Simulation summary

Within r²SCAN, Rb2NbO2F3 [Pnma, #62] is found to have a F 2p orbital occupancy per atom of 5.7 and a band center ε_2p − E_VBM of occupied F states of -2.50 eV.

Within r²SCAN, Y2PtAu3Al4 [P-4m2] is found to have an average Y Bader charge of 1.79 e, an average Pt Bader charge of -2.23 e, an average Au Bader charge of -2.78 e and an average Al Bader charge of 1.74 e.

O vacancy in MgSeO4 [Cmcm] (site 8f at 0 0.24 0.04, in equilibrium with the phases into which the crystal would decompose) was studied in r2SCAN with HSE06 band edges (remark: further charges may be stable), where its formation energy with the Fermi level at midgap equals 0.47 eV.

Within r²SCAN, Ca2Pt3CuSb4 [P-4m2] is found to have a λ_dip (reflectance) of 540 nm and a reflectance at the local minimum of the reflection spectrum of 34 %.

Within r2SCAN with hybrid band edges, a GaN channel with a Si0.6Ti0.4O1.22N0.52 dielectric (remark: a learned potential made the glass) is found to have a valence band offset (barrier for holes from GaN into Si0.6Ti0.4O1.22N0.52) of 0.053 eV.

Within PBEsol, IrNi5 [C2/m, #12] is found to have a polycrystalline P-wave velocity of 5.651 km/s, a S-wave velocity of the polycrystalline material of 2.993 km/s and a θ_D from elastic constants of 446.9 K.

Within r²SCAN, La5GeSi2 [I4/mcm, #140] is found to have a saturation magnetic polarisation J_s of 0.049 T and a DOS spin polarization at E_F of 48 %.

Within r2SCAN + SOC, holes in InBr3 [C2/m] is found to have a maximum power factor per unit relaxation time (PF/τ) at 300 K of 17 ×10¹⁰ W/(m K² s), a maximum power factor per unit relaxation time (PF/τ) at 600 K of 24 ×10¹⁰ W/(m K² s) and a maximum power factor per unit relaxation time (PF/τ) at 900 K of 25 ×10¹⁰ W/(m K² s).

Within PBEsol, BaO3 [Aea2, #41] (at 5 gigapascals) is found to have a mean electronic dielectric constant ε_∞ of 3.406 and an orientationally averaged refractive index in the long-wavelength limit of 1.845.

monoclinic barium magnesium disilicate was studied in r2SCAN shifted to the HSE06 gap, where its refractive index n at 47° from [100] (λ = 589 nm) equals 1.69, its refractive index n for 589 nm light polarised at 26° to the c axis equals 1.69 and its refractive index at 589 nm for light polarized along b equals 1.71.

Ag9InAl2 [P4/mmm, #123] was studied in r²SCAN, where its product of resistivity and electron mean free path along the least favourable axis equals 10.2 ×10⁻¹⁶ Ω m².

In4Al2PSb5 [P3m1] was studied in PBEsol, where its lowest q = 0 optical phonon frequency ν_opt (minus sign if imaginary) equals 23.52 cm⁻¹.